Compound & Space group & Functional & Isochoric heat capacity (50 K) [J/(mol K)] & Isochoric heat capacity (100 K) [J/(mol K)] & Isochoric heat capacity (200 K) [J/(mol K)] & Isochoric heat capacity (298 K) [J/(mol K)] & Isochoric heat capacity (600 K) [J/(mol K)] & Isochoric heat capacity (1000 K) [J/(mol K)] & measured \\
\hline
ordered Zr$_{0.125}$Ti$_{0.875}$N & Fm$\bar{3}$m, #225 & r²SCAN & 2.4 & 12.0 & 28.4 & 37.2 & 46.0 & 48.4 & - \\
Bi$_2$NdO$_4$I & P4/mmm, #123 & r²SCAN & 56.0 & 100.0 & 151.2 & 173.6 & 192.0 & 196.8 & - \\
ScMn$_3$Ba$_4$O$_{12}$ & R$\bar{3}$m, #166 & r²SCAN+U & 76 & 182 & 328 & 402 & 470 & 488 & - \\
In$_2$SiTe & I$\bar{4}$2d, #122 & r²SCAN+rVV10 & 42.8 & 68.0 & 87.2 & 93.6 & 98.0 & 99.2 & - \\
RbClO4 & Pnma & r²SCAN & 47.4 & 67.2 & 86.4 & 102.6 & 130.2 & 141.6 & - \\
SnSc$_3$B & Pm$\bar{3}$m, #221 & r²SCAN & 26.5 & 62.5 & 95.0 & 108.0 & 120.0 & 123.0 & - \\
SnTi$_3$O$_8$ & P2, #3 & r²SCAN & 18 & 70 & 167 & 220 & 275 & 290 & - \\
BaCO3 & C2/c & r²SCAN & 27.0 & 52.5 & 71.5 & 83.0 & 104.5 & 115.5 & BaCO3 (witherite, Pnma): heat capacity 85.2 J/(mol K) (295.9 K) \\